DFT results

hafnium copper germanide (HfCuGe2) (No. 129) by PBEsol + SOC → ρ_a(300 K) 18 μΩ cm, resistivity parallel to c at 300 K 33 μΩ cm
plutonium fluoride (PuF3) (No. 194) by r2SCAN → total magnetic moment per atom 1.25 μ_B/atom
DyMgSn intermetallic (No. 139) by r2SCAN → elastic modulus c11 115 GPa, elastic modulus c12 53.3 GPa, elastic modulus c13 22.4 GPa, elastic modulus c33 136 GPa, elastic modulus c44 32.8 GPa, elastic modulus c66 71.5 GPa
Mg2Zn17 intermetallic (No. 166) by r2SCAN → crystal density 6.66 g/cm³, decomposition energy (negative if stable) 39 meV per atom, crystal binding energy relative to isolated atoms 1.51 eV/atom, Fermi-level density of states 0.26 per eV per atom
thallium tin telluride (Tl2SnTe) (No. 122) by LDA → frequency of the lowest Γ-point optical mode (negative values denote imaginary frequencies) 18.90 cm-1
BaCaGa (P4/nmm) by r2SCAN → volume-normalized absorption cross section of a small nanosphere in water (400–700 nm) 22 μm²/μm³, volume-normalized absorption cross section of a small nanosphere in water (700–1350 nm) 6.4 μm²/μm³
mercury cadmium tin phosphide (HgCdSn2P4) (No. 82), temperature: 300 by Boltzmann equation in PET-MAD, on a structure that the potential relaxed and DFT didn't → relative weight of the Wigner coherence term in κ_lat at 300 K (BTE with an ML interatomic potential) 0.95 %, MLIP-BTE ratio of four-phonon to total scattering for heat-conducting modes at T = 300 K 19.5 %, MLIP-BTE mean free path Λ_50 at 50% thermal conductivity accumulation at 300 K 145.3 nm, phonon thermal conductivity along a at 300 K from the BTE with MLIP force constants 5.92 W m-1 K-1, b-axis lattice thermal conductivity at 300 K (machine-learned interatomic potential, phonon BTE) 5.92 W m-1 K-1, phonon thermal conductivity along the c axis at 300 K from the BTE with an ML potential 5.65 W m-1 K-1
scandium oxide (Sc2O) (No. 141) by MACE-MPA-0 (machine-learned potential) → E_form -2.06 eV/atom
manganese tungsten oxide (MnWO3) (No. 148) by r2SCAN+U → saturation magnetisation μ_0M_s 0.59 T
TaVMoRu intermetallic (No. 216) by SCAN → E_form -0.37 eV/atom
monoclinic ZrO2 (P21/c), La on Zr's site next to Y on Zr's site by PBE0 → transition level ε(0/2-) measured from the VBM 1.47 eV
film of Pm-3m SrTiO3 (100) on P-3m1 ZrSe2 (0001) by r2SCAN+rVV10 → closest atomic contact across the interface 3.09 Å
BaCaBiAmO6 (No. 2) by r2SCAN → E_form -2.51 eV/atom
Rb2SnI6 (Fm-3m) by r2SCAN+rVV10 → 4p-projected electron count per Rb site in the occupied bands 6.0, VBM-referenced center of mass of the occupied Rb 4p partial DOS -10.35 eV, 5s-projected electron count per Sn site in the occupied bands 1.3, VBM-referenced center of mass of the occupied Sn 5s partial DOS -7.57 eV, 5p-projected electron count per Sn site in the occupied bands 2.1, 5p-projected electron count per I site in the occupied bands 5.4
rubidium mercury bismuth bromide (RbHgBiBr6) (No. 149), (11-20)-oriented surface, film 14.6 angstroms in thickness by HSEsol → computed E_g 3.59 eV
Nb2FeIn intermetallic (No. 123) by r2SCAN → ρ × λ (worst axis) 27.2 ×10⁻¹⁶ Ω m²
In31IrTe16Se32 (Cm) by r2SCAN+rVV10 → total magnetic moment per atom 0.00 μ_B/atom
CaRhTeO6 (No. 149) by r2SCAN shifted to the HSE06 gap → ordinary index n_o at 589 nm (E ⊥ c) 2.35, refractive index n_c at 589 nm 1.57
MgAg3Au4 intermetallic (No. 139) by r2SCAN → unscreened free-carrier plasma energy ħω_p 8.05 eV, minimum Drude plasma frequency over polarization directions 7.50 eV, plasmonic figure of merit −ε′/ε″ at 633 nm 2.6, fraction of incident sunlight absorbed by an opaque specimen 18 %, visible light transmission (VLT) through a 10 nm film 46 %, spectral width of the indefinite-permittivity range 0.00 eV
TaCoAl2 intermetallic (No. 123) by r2SCAN → volume dependence of the magnetic moment, ∂ln m/∂ln V 3.37, bulk modulus 169 GPa
B-type Sc2O3 by PBEsol → frequency of the lowest Γ-point optical mode (negative values denote imaginary frequencies) 115.5 cm-1, direction-averaged optical dielectric constant 5.067, n_∞ (orientational average) 2.251; vs experimental value: Sc2O3 (Ia-3): electronic permittivity = 4 (square of refractive index); Sc2O3 (phase not stated): refractive index = 1.994 (at 589 nm, only one index listed)
Nb2PdPt6 intermetallic (No. 12) by r2SCAN → unsigned quadrupole coupling constant (QCC) of Pd 120 MHz, highest ν_NQR(Pd) 35.2 MHz
PdAuAg2Sn6 intermetallic (No. 3), uniaxial strain ∥ [100]: +0.8% by PBEsol → mean density of states in a window of roughly ±0.2 eV centred on E_F 0.404 states/eV per atom, total energy per atom referenced to zero strain 0.180 meV per atom, stress along the uniaxial loading direction (positive for tension) 0.307 GPa
TiNiAl (P-62m) by r2SCAN → elastic modulus c11 263 GPa, elastic modulus c12 89.3 GPa, elastic modulus c13 133 GPa, elastic modulus c33 180 GPa, elastic modulus c44 115 GPa